{"formula": "monoclinic Ba4Cd2Sb3P", "sg": "#8", "xc": "DFT-PBEsol", "atomic volume [A^3/atom]": 34.8}
{"formula": "trigonal RhC6N6H3", "sg": "#162", "case": "+2.4% biaxial strain in the (0001) plane", "xc": "HSE06+BSE", "spectral position of the lowest-energy bright exciton [eV]": 6.250, "index of refraction at 589 nm (excitons included)": 1.758}
{"formula": "orthorhombic Zr3NiO", "sg": "#63", "xc": "HISS", "density of states within about 0.2 eV of the Fermi energy [states/eV per atom]": 0.436}
{"formula": "orthorhombic MgV2O5", "sg": "#63", "xc": "Boltzmann equation in the hybrid HSE06", "wave-like tunneling fraction of κ_L at 300 K from the Boltzmann transport equation with HSE06 [%]": 6.39, "avg. phonon linewidth/frequency (300 K, BTE, HSE06) [%]": 2.31}
{"formula": "BaAl(BO3)F2", "sg": "P-62c", "case": "B vacancy", "xc": "DD-RSH-CAM", "remark": "further charges may be stable", "charge-state transition level (+/2+) referenced to the VBM [eV]": 3.44, "charge-state transition level (+/2+) under the CBM [eV]": 7.51, "charge-state transition level (-/+) referenced to the VBM [eV]": 4.97, "charge-state transition level (-/+) under the CBM [eV]": 5.98, "charge-state transition level (3-/-) referenced to the VBM [eV]": 6.32, "charge-state transition level (3-/-) under the CBM [eV]": 4.64}
{"formula": "tetragonal Pt6ZnSn", "sg": "#123", "xc": "DFT-r2SCAN", "number of 5d electrons per platinum atom in filled states": 9.0, "normalized first moment of the occupied Pt 5d projected density of states about E_F [eV]": -3.29, "number of 3d electrons per zinc atom in filled states": 10, "normalized first moment of the occupied Zn 3d projected density of states about E_F [eV]": -6.98, "number of 5s electrons per tin atom in filled states": 1.5, "normalized first moment of the occupied Sn 5s projected density of states about E_F [eV]": -7.73}
{"formula": "tetragonal CaRu2GeAs", "sg": "#107", "case": "+1% biaxial strain in the (100) plane, other dimensions held", "xc": "DFT-HSE06", "lowest ω_opt(Γ) (< 0 if imaginary) [cm-1]": 144.9}
{"formula": "orthorhombic Cd3MnTe4", "sg": "#25", "xc": "r2SCAN + spin-orbit coupling", "MAE density [MJ/m³]": 0.037, "magnetic anisotropy energy (MAE) [meV per magnetic atom]": 0.063}
{"formula": "Sr3ZnON2", "sg": "P4/mmm", "xc": "DFT-r2SCAN", "second-order elastic constant C11 [GPa]": 137, "second-order elastic constant C12 [GPa]": 38.5, "second-order elastic constant C13 [GPa]": 43.0, "second-order elastic constant C33 [GPa]": 191, "second-order elastic constant C44 [GPa]": 31.0, "second-order elastic constant C66 [GPa]": 53.9}
{"formula": "monoclinic La2AuS4", "sg": "#14", "xc": "r2SCAN + spin-orbit coupling", "bandgap (r2SCAN, SOC included) [eV]": 1.89}
{"formula": "orthorhombic Pt5Cu2Au", "sg": "#55", "xc": "DFT-r2SCAN", "atomic volume [A^3/atom]": 14.7}
{"formula": "ZrV2B4", "sg": "Immm", "xc": "DFT-r2SCAN", "L* value": 77, "CIELAB a*": 0.00, "b* coordinate in CIELAB colour space": 4, "metric chroma C*_ab": 4}